Compound; Symmetry; Theory; Result
tetragonal Ca4Rh2Au2CN; I4/mmm; DFT-PBEsol; "unit-cell volume 375.3 Å³; number of formula units Z 2"
tetragonal YLuBi2; P4/mmm; DFT-PBEsol; unit-cell volume (Z = 1) 118.5 Å³
cubic Sr2NiCmO6; Fm-3m; r2SCAN+U; "unit-cell volume 525.6 Å³; number of atoms in the cell 40"
triclinic Y4Zr3O12; P-1; DFT-PBEsol; unit-cell volume (Z = 1) 247.6 Å³